Computed values

We ran DFT (r2SCAN) on tetragonal Ti2Ga3 in P4/m, no. 83 and found that its rms displacement along one axis at 0 K (Ti) is 0.041 Å and its rms displacement along one axis at 0 K (Ga) is 0.041 Å. We ran DFT (r2SCAN) on RuSe2 in Pa-3 and found that its rms displacement along one axis at 0 K (Ru) is 0.030 Å and its rms displacement along one axis at 0 K (Se) is 0.034 Å. We ran r2SCAN+rVV10 on triclinic FeC6H2O4N2·2H2O in P-1, no. 2 and found that its rms displacement along one axis at 0 K (Fe) is 0.049 Å, its rms displacement along one axis at 0 K (C) is 0.059 Å, its rms displacement along one axis at 0 K (O) is 0.070 Å, its rms displacement along one axis at 0 K (N) is 0.058 Å and its rms displacement along one axis at 0 K (H) is 0.134 Å. We ran DFT (r2SCAN) on rhombohedral SnP3 (tin triphosphide) in R-3m, no. 166 and found that its rms displacement along one axis at 0 K (Sn) is 0.040 Å and its rms displacement along one axis at 0 K (P) is 0.052 Å. When orthorhombic Al4CO4 (aluminum tetraoxycarbide) in Cmc2_1, no. 36 is calculated with DFT (r2SCAN), the rms displacement along one axis at 0 K (Al) is 0.043 Å, the rms displacement along one axis at 0 K (C) is 0.050 Å and the rms displacement along one axis at 0 K (O) is 0.053 Å. When SrMg2Al2N4 in Cm is calculated with DFT (r2SCAN), the rms displacement along one axis at 0 K (Sr) is 0.040 Å, the rms displacement along one axis at 0 K (Mg) is 0.048 Å, the rms displacement along one axis at 0 K (Al) is 0.043 Å and the rms displacement along one axis at 0 K (N) is 0.053 Å. We ran DFT (r2SCAN) on Er3BeCrS7 in P63 and found that its rms displacement along one axis at 0 K (Er) is 0.035 Å, its rms displacement along one axis at 0 K (Be) is 0.067 Å, its rms displacement along one axis at 0 K (Cr) is 0.041 Å and its rms displacement along one axis at 0 K (S) is 0.049 Å. When orthorhombic K3SbS4 (potassium thioantimonate) in Cmc2_1, no. 36 is calculated with r2SCAN+rVV10, the rms displacement along one axis at 0 K (K) is 0.070 Å, the rms displacement along one axis at 0 K (Sb) is 0.041 Å and the rms displacement along one axis at 0 K (S) is 0.062 Å. When orthorhombic K3ScP2 in Ibam, no. 72 is calculated with r2SCAN+rVV10, the rms displacement along one axis at 0 K (K) is 0.071 Å, the rms displacement along one axis at 0 K (Sc) is 0.049 Å and the rms displacement along one axis at 0 K (P) is 0.058 Å. When rhombohedral Cs3(B12H12)I in R-3m, no. 166 is calculated with DFT (r2SCAN), the rms displacement along one axis at 0 K (Cs) is 0.058 Å, the rms displacement along one axis at 0 K (B) is 0.069 Å, the rms displacement along one axis at 0 K (H) is 0.141 Å and the rms displacement along one axis at 0 K (I) is 0.049 Å. When monoclinic HfTeO5 in C2/c, no. 15 is calculated with DFT (r2SCAN), the rms displacement along one axis at 0 K (Hf) is 0.027 Å, the rms displacement along one axis at 0 K (Te) is 0.026 Å and the rms displacement along one axis at 0 K (O) is 0.057 Å. We ran DFT (r2SCAN) on orthorhombic BaSrSi in Pnma, no. 62 and found that its rms displacement along one axis at 0 K (Ba) is 0.045 Å, its rms displacement along one axis at 0 K (Sr) is 0.052 Å and its rms displacement along one axis at 0 K (Si) is 0.062 Å. When tetragonal Fe7Co in P4/mmm, no. 123 is calculated with DFT (r2SCAN), the rms displacement along one axis at 0 K (Fe) is 0.039 Å and the rms displacement along one axis at 0 K (Co) is 0.038 Å. When trigonal KCdZn2(BO3)2F in P-31c, no. 163 is calculated with DFT (r2SCAN), the rms displacement along one axis at 0 K (K) is 0.064 Å, the rms displacement along one axis at 0 K (Cd) is 0.038 Å, the rms displacement along one axis at 0 K (Zn) is 0.043 Å, the rms displacement along one axis at 0 K (B) is 0.054 Å, the rms displacement along one axis at 0 K (O) is 0.061 Å and the rms displacement along one axis at 0 K (F) is 0.079 Å. When rhombohedral Ba4Ta2WO12 in R3m, no. 160 is calculated with DFT (r2SCAN), the rms displacement along one axis at 0 K (Ba) is 0.036 Å, the rms displacement along one axis at 0 K (Ta) is 0.027 Å, the rms displacement along one axis at 0 K (W) is 0.028 Å and the rms displacement along one axis at 0 K (O) is 0.059 Å. When tetragonal Rh2UO6 in P4_2/mnm, no. 136 is calculated with DFT (r2SCAN), the rms displacement along one axis at 0 K (Rh) is 0.029 Å, the rms displacement along one axis at 0 K (U) is 0.025 Å and the rms displacement along one axis at 0 K (O) is 0.055 Å. When trigonal BaSr2Bi2 in P-3m1, no. 164 is calculated with r2SCAN+rVV10, the rms displacement along one axis at 0 K (Ba) is 0.045 Å, the rms displacement along one axis at 0 K (Sr) is 0.048 Å and the rms displacement along one axis at 0 K (Bi) is 0.039 Å. When orthorhombic AgRhGeS4 in Imma, no. 74 is calculated with DFT (r2SCAN), the rms displacement along one axis at 0 K (Ag) is 0.044 Å, the rms displacement along one axis at 0 K (Rh) is 0.032 Å, the rms displacement along one axis at 0 K (Ge) is 0.041 Å and the rms displacement along one axis at 0 K (S) is 0.046 Å. When cubic Ba2LuFeO6 in Fm-3m, no. 225 is calculated with r2SCAN+U, the rms displacement along one axis at 0 K (Ba) is 0.034 Å, the rms displacement along one axis at 0 K (Lu) is 0.028 Å, the rms displacement along one axis at 0 K (Fe) is 0.033 Å and the rms displacement along one axis at 0 K (O) is 0.058 Å. When rhombohedral CsLuSe2 in R-3m, no. 166 is calculated with r2SCAN+rVV10, the rms displacement along one axis at 0 K (Cs) is 0.046 Å, the rms displacement along one axis at 0 K (Lu) is 0.035 Å and the rms displacement along one axis at 0 K (Se) is 0.042 Å. We ran r2SCAN+U on tetragonal Ca3Mn2Si3O12 in I4_1/a, no. 88 and found that its rms displacement along one axis at 0 K (Ca) is 0.046 Å, its rms displacement along one axis at 0 K (Mn) is 0.037 Å, its rms displacement along one axis at 0 K (Si) is 0.040 Å and its rms displacement along one axis at 0 K (O) is 0.054 Å. We ran DFT (r2SCAN) on orthorhombic NaCuPO4 in P2_12_12_1, no. 19 and found that its rms displacement along one axis at 0 K (Na) is 0.069 Å, its rms displacement along one axis at 0 K (Cu) is 0.043 Å, its rms displacement along one axis at 0 K (P) is 0.041 Å and its rms displacement along one axis at 0 K (O) is 0.059 Å. When double perovskite Ba2LuRuO6 is calculated with DFT (r2SCAN), the rms displacement along one axis at 0 K (Ba) is 0.036 Å, the rms displacement along one axis at 0 K (Lu) is 0.028 Å, the rms displacement along one axis at 0 K (Ru) is 0.028 Å and the rms displacement along one axis at 0 K (O) is 0.060 Å. When monoclinic Cs2SiS3 in C2/m, no. 12 is calculated with r2SCAN+rVV10, the rms displacement along one axis at 0 K (Cs) is 0.052 Å, the rms displacement along one axis at 0 K (Si) is 0.053 Å and the rms displacement along one axis at 0 K (S) is 0.063 Å.